DFT results

## Mg4Nb2S9 (No. 176)
GW (G0W0 from r2SCAN) results
theoretical direct band gap: 2.741 eV

## O3PbZr (No. 32)
r2SCAN + spin-orbit coupling results
spin splitting of the valence band: 3 meV
conduction-electron spin splitting: 0.00 meV
coefficient α of the linear-in-k spin splitting in the conduction band: 0.20 eV Å

## Ag2HgSeSiTe3 (No. 8), Se vacancy, under the most favorable growth conditions for the defect
r2SCAN+rVV10 with HSE06 band edges results
remark: further charges may be stable
defect formation energy ΔHD,q (q = 0, EF = EV): 0.82 eV

## Cu3Hf4Rh (No. 47)
DFT (r2SCAN) results
density of states at the Fermi energy: 0.84 per eV per atom